tetragonal Hf2Ru5ZnB2 [P4/mbm, tetragonal]; r2SCAN; energy above hull: 0.0 meV/atom; cohesive energy: 6.40 eV/atom; states at Fermi level: 0.69 per eV per atom; unenhanced Sommerfeld coefficient: 16.2 mJ/(mol K²); density: 11.98 g/cm³; formation energy with spin-orbit coupling: -0.601 eV/atom